According to r²SCAN+rVV10, alpha-titanium(III) oxide has a volume of the conventional unit cell (hexagonal axes) of 307.5 Å³, a number of atoms in the cell of 30 and a volume per atom of 10.25 Å³.
At the PET-MAD-S 1.6 (machine-learned potential) level, Li2GeSSe2 (Imm2) shows a volume of the conventional unit cell of 268.0 Å³ and a number of atoms in the cell of 12.
At the PBE level, beta-brass (ZnCu) (Pm-3m) shows a volume of the conventional unit cell (2 atoms) of 25.89 Å³ and a volume per atom of 12.95 Å³.
According to PBEsol, 2H-silver gallium oxide (P6_3/mmc) has a volume of the conventional unit cell (8 atoms) of 95.44 Å³ and a volume per atom of 11.93 Å³.
According to PBEsol+D3, In2CS (P-4m2) has a volume of the conventional unit cell of 79.97 Å³ and a number of formula units Z of 1.
According to PBEsol, the cobalt iridium germanide CoIr2Ge4 (C2/m) has a volume of the conventional unit cell (Z = 2) of 209.1 Å³.
At the GFN1-xTB (tight binding) level, GaB5N4P2 (Cm) shows a volume of the conventional unit cell of 302.2 Å³ and a number of atoms in the cell of 24.
At the PBE level, HoSI (R-3m) shows a volume of the conventional unit cell (hexagonal axes) of 615.6 Å³ and a number of formula units Z of 6.
At the MACE-MPA-0 (machine-learned potential) level, TiHfCN (P3m1) shows a volume of the conventional unit cell of 44.52 Å³ and a number of atoms in the cell of 4.
At the r²SCAN+D3(BJ)-ATM level, Ga2Se5 (I4/m) shows a volume of the conventional unit cell (Z = 2) of 343.5 Å³ and a volume per atom of 24.54 Å³.
According to PBEsol, the Na-Pt-In-Pb compound NaPtInPb (F-43m) has a volume of the conventional unit cell of 324.0 Å³ and a number of formula units Z of 4.
According to PBE, yttrium orthoaluminate (R-3c) has a volume of the conventional unit cell (hexagonal axes, Z = 6) of 312.0 Å³.
At the PET-OMAD-S (machine-learned potential) level, the Zr-Ti-Al compound ZrTi2Al4 (I4/mmm) shows a volume of the conventional unit cell of 236.2 Å³ and a number of formula units Z of 2.
According to SevenNet-l3i5 (machine-learned potential), ordered MgSe0.25Te0.75 (P3m1) has a volume of the conventional unit cell of 259.9 Å³, a number of atoms in the cell of 8 and a volume per atom of 32.49 Å³.
At the r²SCAN+U level, Zn3Mn5O8 (I-43m) shows a volume of the conventional unit cell of 812.8 Å³ and a number of formula units Z of 4.
According to r²SCAN+D4, Pt3AuBi5Te3 (P3m1) has a volume of the conventional unit cell of 319.7 Å³ and a number of atoms in the cell of 12.